Q: What does r²SCAN+rVV10 give for (CH4)8(CS2) (C2)?
A: The volume of the conventional unit cell (86 atoms) is 848.8 Å³.

Q: What does r²SCAN+rVV10 give for orthorhombic ZrNb2CN2 (Imm2)?
A: The volume of the unit cell is 136.2 Å³, the number of atoms in the cell is 12 and the volume per atom is 11.35 Å³.

Q: What does PBE+D3 give for rhombohedral MgIn2N2 (R-3m)?
A: The unit cell volume (hexagonal axes, 15 atoms) is 223.0 Å³ and the volume per atom is 14.87 Å³.

Q: What does GFN1-xTB (tight binding) give for orthorhombic InGa3Al2As6 (Pmm2)?
A: The cell volume V is 280.4 Å³, the number of atoms in the cell is 12 and the volume per atom is 23.37 Å³.

Q: What does DFT (PBEsol) give for tetragonal In8PAs7 (I-42m)?
A: The unit cell volume is 890.9 Å³ and the number of formula units Z is 2.

Q: What does MEAM (force field) give for hexagonal MnFe3 (P-6m2)?
A: The volume of the conventional unit cell is 47.60 Å³, the number of atoms in the cell is 4 and the volume per atom is 11.90 Å³.

Task: estimate the r2SCAN meta-GGA result for orthorhombic GaS (Pnnm).
Answer: volume of the unit cell (Z = 4) 182.7 Å³ and volume per atom 22.84 Å³

Q: What does PET-OMat-S (machine-learned potential) give for orthorhombic TiCoB3 (Cmcm)?
A: The conventional cell volume (Z = 4) is 165.1 Å³.